| crystal | space group | case | method | remark | result |
|---|---|---|---|---|---|
| Li₂AcPuF₈ | I-4 | - | r2SCAN | - | sizes of spin moments (with spin-orbit coupling, Pu) 4.33 μB; net spin moment (with spin-orbit coupling) 4.88 μB per formula unit |
| L21 Cu₂ZrAl | - | neutral Zr monovacancy, zirconium chemical potential at its upper limit | r2SCAN | - | formation energy 0.78 eV |
| Na2PaNp2Se6 | C2/m | - | r2SCAN+rVV10 | - | electron density of states mass 2.4 m_e; effective density of conduction states at 300 K 9.6e+19 per cm³; distance to the next conduction band of its spin 0.01 eV; hole density of states mass 15 m_e; effective density of valence states at 300 K 1.5e+21 per cm³; distance to the next valence band of its spin 0.70 eV |
| KO(010) on a Ca₄Sb₂O(001) substrate | - | - | r2SCAN+rVV10 with HSE06 band edges | - | valence offset (film less substrate) -2.04 eV; conduction offset (film less substrate) 0.834 eV |
| Cu₂AgAu₃ | P4/mmm | - | r2SCAN | - | bulk modulus 145 GPa |
| LiTaSe₂ | P-6m2 | - | LDA | - | volume 17.6 Å³/atom |
| C₁₆H₂₈N₂NiO₈ | P-1 | - | r2SCAN+rVV10 | - | electron density of states mass 16 m_e; effective density of conduction states at 300 K 1.6e+21 per cm³; distance to the next conduction band of its spin 1.18 eV; distance to the conduction bottom of the other spin 2.52 eV; hole mass 18 m_e; hole density of states mass 7.0 m_e |
| RbCuGaF₆ | C2 | - | r2SCAN | - | mean phonon frequency (Rb) 80 cm-1; mean phonon frequency (Cu) 207 cm-1; mean phonon frequency (Ga) 250 cm-1; mean phonon frequency (F) 297 cm-1 |
| Ba3BiN | Pm-3m | - | r2SCAN | - | volume 34.2 Å³/atom |
| Mn₂P₄O₁₃ | C222₁ | - | HSE06 | - | calculated band gap 3.30 eV |
| BaMo₀.₂Sn₀.₈(PO₄)₂ | C2/m | disordered solid solution | r2SCAN+U | - | mixing energy 0.3 meV/atom; interaction parameter 0.019 eV per shared site; density 4.30 g/cm³; volume above Vegard's law 0.0 % |
| HoHSe | P-6m2 | - | r2SCAN shifted to the HSE06 gap | 4f levels left out | calculated onset above band gap 0.50 eV; onset of direct absorption at 10 per μm 3.77 eV; direct absorption at 589 nm 0.00 per μm; efficiency of an ideal solar cell 0.5 μm thick by direct absorption 6.2 % |
| AlBAs₂ | R3m | ε_biax = +2% in the (0001) plane | PBEsol | - | lowest optical phonon at the zone centre (negative if imaginary) 86.50 cm⁻¹; mean lattice thermal conductivity at 300 K 49.70 W/(m K); lattice thermal conductivity across the c axis at 300 K 51.84 W/(m K); lattice thermal conductivity along the c axis at 300 K 45.41 W/(m K); mean lattice thermal conductivity at 300 K with a single isotope of each element 50.22 W/(m K) |
| Pd(111)/rock salt-type NaF(001) | - | - | r2SCAN+rVV10 | this method failed a lab check: a work of adhesion's change between two substrates | work of separation 0.50 J/m²; work of adhesion (at most twice the metal's surface energy) 0.50 J/m²; contact angle 137 degrees |
| ordered Hf₀.₅Ti₀.₅Ni₂Al | P-6m2 | - | r2SCAN | - | bulk modulus 170 GPa |
| BaAu3In2 | Cmcm | - | r2SCAN | - | resistivity times mean free path along worst axis 26.4 ×10⁻¹⁶ Ω m² |